monoclinic BaWO4 (barium tungstate) [P21/c], electron carriers | HSE06+SOC (remark: The electrons are so heavy that they may hop rather than move in bands, which the calculation assumes) | peak relaxation-time-normalized power factor at 300 K 4.5 ×10¹⁰ W/(m K² s) | peak relaxation-time-normalized power factor at 600 K 4.0 ×10¹⁰ W/(m K² s) | peak relaxation-time-normalized power factor at 900 K 3.6 ×10¹⁰ W/(m K² s)
orthorhombic Hf(SO4)2 (hafnium(IV) sulfate) [Pnma], electron carriers | r2SCAN+SOC | peak relaxation-time-normalized power factor at 300 K 15 ×10¹⁰ W/(m K² s) | peak relaxation-time-normalized power factor at 600 K 24 ×10¹⁰ W/(m K² s) | peak relaxation-time-normalized power factor at 900 K 27 ×10¹⁰ W/(m K² s)
rhombohedral Bi2Se2S [R-3m], electron carriers | HSE06+SOC | maximum PF/τ at 300 K with a Seebeck coefficient of at least 100 μV/K in magnitude 1.3 ×10¹⁰ W/(m K² s) | maximum PF/τ at 600 K with a Seebeck coefficient of at least 100 μV/K in magnitude 5.2 ×10¹⁰ W/(m K² s)
orthorhombic BaZnOS (barium zinc oxysulfide) [Cmcm], electron carriers | r2SCAN+SOC | maximum PF/τ at 600 K with a Seebeck coefficient of at least 100 μV/K in magnitude 11 ×10¹⁰ W/(m K² s) | maximum PF/τ at 900 K with a Seebeck coefficient of at least 100 μV/K in magnitude 24 ×10¹⁰ W/(m K² s)
orthorhombic GeF2 (germanium difluoride) [P212121], p-type conduction | HSE06+SOC | peak relaxation-time-normalized power factor at 300 K 5.8 ×10¹⁰ W/(m K² s) | peak relaxation-time-normalized power factor at 600 K 15 ×10¹⁰ W/(m K² s) | peak relaxation-time-normalized power factor at 900 K 24 ×10¹⁰ W/(m K² s)
orthorhombic BaLaCuTeSe2 [Cmcm], p-type conduction | HSE06+SOC | maximum PF/τ at 300 K with a Seebeck coefficient of at least 100 μV/K in magnitude 4.2 ×10¹⁰ W/(m K² s)
Pb9TiO11 [P4], electrons | HSE06+SOC | peak relaxation-time-normalized power factor at 300 K 4.9 ×10¹⁰ W/(m K² s) | peak relaxation-time-normalized power factor at 600 K 15 ×10¹⁰ W/(m K² s) | peak relaxation-time-normalized power factor at 900 K 27 ×10¹⁰ W/(m K² s)
tetragonal Ga2GeS [I-42d], electron carriers | HSE06+SOC | peak relaxation-time-normalized power factor at 300 K 11 ×10¹⁰ W/(m K² s) | peak relaxation-time-normalized power factor at 600 K 39 ×10¹⁰ W/(m K² s) | peak relaxation-time-normalized power factor at 900 K 77 ×10¹⁰ W/(m K² s)